Computed values

Within PET-MAD-S 1.6+D3(BJ) (machine-learned potential), LiLuO₂ (R3̄m) is found to have a unit cell volume (hexagonal axes) of 133.9 Å³ and a number of formula units Z of 3. Hf₄Ta₄MnRu₇ (P4̄3m) was studied in SevenNet-l3i5 (machine-learned potential), where its unit cell volume equals 262.7 Å³, its number of atoms in the cell equals 16 and its volume per atom equals 16.42 Å³. PtAu (P3̄m1) was studied in HSE06, where its unit cell volume equals 65.23 Å³ and its number of formula units Z equals 2. Mg₂CdZnSeS₃ (Pm) was studied in r2SCAN, where its unit cell volume equals 186.9 Å³ and its number of formula units Z equals 1. VNiGe (P-6m2) was studied in LDA, where its unit cell volume (3 atoms) equals 36.43 Å³. C15 NdIr₂ was studied in vdW-DF-cx, where its unit cell volume (Z = 8) equals 440.4 Å³. vacancy-ordered double perovskite caesium zirconium chloride was studied in r2SCAN+rVV10, where its unit cell volume (36 atoms) equals 1097 Å³. Within PBEsol, TiRu3 (I4/mmm) is found to have a unit cell volume (Z = 2) of 110.5 Å³. Within HSE06+D3, In(TeO3)Cl (P21/c) is found to have a unit cell volume of 385.2 Å³ and a number of formula units Z of 4. Within GFN1-xTB (tight binding), In₂AlP₃ (P3m1) is found to have a unit cell volume (Z = 1) of 147.7 Å³. Within r2SCAN, MgSc₂SiO₆ (R3̄) is found to have a unit cell volume (hexagonal axes) of 295.1 Å³, a number of atoms in the cell of 30 and a volume per atom of 9.838 Å³. Ta2V3Si3C (P63/mcm) was studied in PBE, where its unit cell volume equals 243.5 Å³ and its number of atoms in the cell equals 18. LiBSiSe₄ (I4̄) was studied in SevenNet-l3i5 (machine-learned potential), where its unit cell volume equals 316.8 Å³ and its number of formula units Z equals 2. Within Stillinger-Weber (force field), Cd₃HgS₂Se₂ (P3m1) is found to have a unit cell volume of 210.7 Å³ and a number of formula units Z of 1. Within PBEsol, Zr₂Rh₃Si (R3̄m) is found to have a unit cell volume (hexagonal axes, 18 atoms) of 280.6 Å³. TaTiSi₂ (Cmmm) was studied in PET-OMat-S (machine-learned potential), where its unit cell volume (8 atoms) equals 123.3 Å³.